First-principles data

formula, symmetry, functional, remark, result
Cs2SnI6, Fm-3m, revPBE+D3(BJ), -, unit cell volume 1610 Å³; number of atoms in the cell 36
lutetium cobalt iridium germanide LuCoIrGe2, I-4m2, PBEsol, -, conventional cell volume 159.8 Å³; number of formula units Z 2
Mg2Pt3Al9 intermetallic, Cmcm, r²SCAN, -, unit cell volume (56 atoms) 911.7 Å³
Mo2TiSe3Te3, Cm, rev-vdW-DF2, -, unit cell volume 423.5 Å³; number of formula units Z 2
NiGeAs, F-43m, r²SCAN, -, unit cell volume 191.7 Å³; number of atoms in the cell 12
YHf2Cu6 intermetallic, P6/mmm, r²SCAN, -, unit-cell volume 141.4 Å³; number of formula units Z 1
BaCuSi, P63/mmc, r2SCAN+rVV10, -, conventional cell volume (Z = 2) 148.6 Å³
LiPoSeS, F222, r²SCAN, -, volume of the conventional unit cell 755.6 Å³; number of formula units Z 8
platinum aluminum germanide Pt4Al3Ge, Pm, HSE06, doubtful: it relaxed to a cell whose proportions differ from the given one's by over 8%, volume of the unit cell (Z = 1) 126.4 Å³
Xe, Im-3m, r2SCAN+D4, -, unit cell volume 128.0 Å³; number of atoms in the cell 2
Nd4InSbS9, P43212, r2SCAN+D3, -, unit cell volume (Z = 8) 2864 Å³
Zr4ZnC2Bi, P-6m2, LAK, -, cell volume (Z = 1) 149.0 Å³
AuPd4 intermetallic, I4/mmm, PET-MAD-S 1.6 (machine-learned potential), -, cell volume 156.3 Å³; number of formula units Z 2
potassium zinc antimonide K4ZnSb2, C2221, WC, -, cell volume V 1059 Å³; number of formula units Z 4; volume per atom 37.82 Å³
Pd2AuSn4 intermetallic, C2/m, r²SCAN, -, conventional cell volume (14 atoms) 307.6 Å³
thorium osmium phosphide ThOs4P12, Im-3, r²SCAN, -, volume of the conventional unit cell 531.8 Å³; number of atoms in the cell 34; volume per atom 15.64 Å³